Computed values

[SevenNet-0 (machine-learned potential)] SnGe3Si2N8 (Pm, No. 6): unit-cell volume = 177.0 Å³, number of formula units Z = 1
[HSE12s] CeFeGa2 (Cmcm, No. 63) (remark: doubtful: it relaxed to a cell whose proportions differ from the given one's by over 8%): unit-cell volume = 284.8 Å³, number of atoms in the cell = 16
[DFT-r2SCAN] GeBiSbSe4 (I-4m2, No. 119): unit-cell volume (14 atoms) = 378.6 Å³
[r2SCAN+rVV10] Mg2BiSbO6 (R-3, No. 148): unit-cell volume (hexagonal axes) = 375.4 Å³, number of formula units Z = 3, volume per atom = 12.51 Å³
[DFT-r2SCAN] Ti3BO (Cmcm): unit-cell volume = 229.4 Å³, number of atoms in the cell = 20
[DFT-PBE] OsBe (Pm-3m, No. 221): unit-cell volume (Z = 1) = 21.98 Å³
[DFT-PBEsol] IrCu3 (C2/m, No. 12): unit-cell volume = 97.71 Å³, number of formula units Z = 2, volume per atom = 12.21 Å³
[DFT-r2SCAN] CsKRhF6 (P312): unit-cell volume = 199.0 Å³, number of formula units Z = 1
[DFT-r2SCAN] Gd2W4O15 (P21/c, No. 14): unit-cell volume = 686.3 Å³, number of atoms in the cell = 42
[DFT-PBEsol] Sc4Cu2ZnAl (R-3m, No. 166): unit-cell volume (hexagonal axes) = 422.5 Å³, number of atoms in the cell = 24
[MACE-MPA-0 (machine-learned potential)] K2CdZrO4 (I-4, No. 82) (remark: doubtful: it relaxed to a cell whose proportions differ from the given one's by over 8%): unit-cell volume = 319.0 Å³, number of atoms in the cell = 16, volume per atom = 19.94 Å³
[r2SCAN+rVV10] LiCa3AlAs2S2 (R3m, No. 160): unit-cell volume (hexagonal axes) = 587.2 Å³, number of atoms in the cell = 27